Computed values

[MACE-MPA-0 (machine-learned potential)] Li2Na2OSe [R3m, rhombohedral]: unit cell volume (hexagonal axes) = 313.6 Å³, number of atoms in the cell = 18, volume per atom = 17.42 Å³
[AM05] CuGe [P6/mmm, hexagonal]: unit cell volume (6 atoms) = 92.29 Å³
[r2SCAN+rVV10] FeBiO3 [Cc, monoclinic]: unit cell volume = 829.2 Å³, number of formula units Z = 12
[MACE-MPA-0+D3(BJ) (machine-learned potential)] Nb3TaSb4 [Pmm2, orthorhombic]: unit cell volume = 166.7 Å³, number of formula units Z = 1
[r2SCAN] KB5C [P4/nmm, tetragonal]: unit cell volume (Z = 2) = 139.9 Å³, volume per atom = 9.990 Å³
[rVV10+U] ordered YAgZn0.5Hg0.5Ga2 [C222, orthorhombic]: unit cell volume (20 atoms) = 407.5 Å³
[MACE-MPA-0+D3(BJ) (machine-learned potential)] NSe2 [Im-3, cubic]: unit cell volume = 958.2 Å³, number of formula units Z = 12, volume per atom = 26.62 Å³
[MACE-MPA-0 (machine-learned potential)] Pb4Sr4SiGe3 [Pm, monoclinic]: unit cell volume = 355.1 Å³, number of formula units Z = 1
[r2SCAN+rVV10] NaAs2O3Cl [P6mm, hexagonal]: unit cell volume (7 atoms) = 127.9 Å³
[HSE06+D3] jacutingaite Pt2HgSe3: unit cell volume (Z = 2) = 241.1 Å³
[r2SCAN+rVV10] AgPdMg2 [P4/mmm, tetragonal]: unit cell volume (Z = 1) = 66.68 Å³
[r2SCAN] CdPd11Ni4Se2 [P4/mmm, tetragonal]: unit cell volume = 270.2 Å³, number of atoms in the cell = 18
[PET-MAD-S 1.6 (machine-learned potential)] SnSrNa2Se4 [I-42m, tetragonal]: unit cell volume = 462.5 Å³, number of atoms in the cell = 16
[PBE] Ni2HfTiO6 [R3]: unit cell volume (hexagonal axes) = 325.0 Å³, number of atoms in the cell = 30
[r2SCAN] Lu4Ba3O9 [R32, rhombohedral]: unit cell volume (hexagonal axes, 48 atoms) = 775.7 Å³, volume per atom = 16.16 Å³
[HSE06] PbSnAlKO6 [R3, rhombohedral]: unit cell volume (hexagonal axes, Z = 3) = 377.0 Å³